formula, symmetry, theory, result, observed
C20H16Cl4Cu4P4, P-1, r2SCAN+D3(BJ), density 2.183 g/cm^3; average nearest-neighbor distance 1.342 Å; unit-cell edge length a 7.452 Å; cell length b 9.515 Å; cell length c 9.659 Å; average distance from the P site to its 2 nearest neighbors 1.728 Å, -
Mg3ZnS2Se2, #5, DFT-r2SCAN, density 3.174 g/cm^3; average nearest-neighbor distance 2.422 Å; unit-cell edge length a 12.77 Å; cell length b 5.744 Å; cell length c 5.738 Å; angle between the a and c axes of the conventional cell 116.4 deg, -
NaYMnWO6, P21, r2SCAN+U, density 6.24 g/cm^3; E_compound − E_competing phases -14 meV atom⁻¹, -
LiZn8InSe7S3, P2/m, r2SCAN+rVV10, density 4.84 g/cm^3; E_compound − E_competing phases 41 meV atom⁻¹; E_coh 3.16 eV atom⁻¹, -
VZn2Al, P4/mmm, DFT-r2SCAN, density 6.31 g/cm^3; E_compound − E_competing phases -14 meV atom⁻¹; E_coh 2.99 eV atom⁻¹; electronic DOS g(EF) 0.28 per eV per atom, -
Zn3GaN3, C2/c, DFT-r2SCAN, density 6.28 g/cm^3; E_coh 3.27 eV atom⁻¹, -
V6Cr5Ir, Immm, DFT-r2SCAN, density 8.15 g/cm^3, -
Fe3Ni2, #71, DFT-r2SCAN, density 8.29 g/cm^3, -
In3Se4, R-3m, r2SCAN+rVV10, density 5.90 g/cm^3; E_compound − E_competing phases 37 meV atom⁻¹; E_coh 3.31 eV atom⁻¹; electronic DOS g(EF) 0.25 per eV per atom, -
Cu2GeO5, #2, DFT-r2SCAN, density 5.65 g/cm^3; E_compound − E_competing phases 96 meV atom⁻¹; E_coh 4.21 eV atom⁻¹, -
YNb3O9, #15, DFT-r2SCAN, density 3.17 g/cm^3; E_compound − E_competing phases 167 meV atom⁻¹; E_coh 6.75 eV atom⁻¹, -
Re3S3Se2Te, #8, r2SCAN+D3(BJ), density 8.702 g/cm^3; average nearest-neighbor distance 2.442 Å; unit-cell edge length a 17.35 Å; cell length b 3.222 Å; cell length c 6.655 Å; angle between the a and c axes of the conventional cell 105.2 deg, -
MnNb3S6, #182, DFT-r2SCAN, density 4.73 g/cm^3; E_compound − E_competing phases -16 meV atom⁻¹; E_coh 5.35 eV atom⁻¹; electronic DOS g(EF) 0.33 per eV per atom, density 4.78 g/cm³ (X-ray)
EuLa2Ga3, #123, DFT-PBEsol, density 7.023 g/cm^3; average nearest-neighbor distance 3.189 Å; unit-cell edge length a 3.694 Å; cell length c 11.07 Å; average distance from the Eu site to its 14 nearest neighbors 3.384 Å, -
VAlB, #63, DFT-r2SCAN, density 4.53 g/cm^3; E_compound − E_competing phases 45 meV atom⁻¹; E_coh 5.40 eV atom⁻¹; electronic DOS g(EF) 0.52 per eV per atom, -
Y3InO6, Ia-3, DFT-r2SCAN, density 5.47 g/cm^3; E_compound − E_competing phases 30 meV atom⁻¹; E_coh 6.52 eV atom⁻¹, -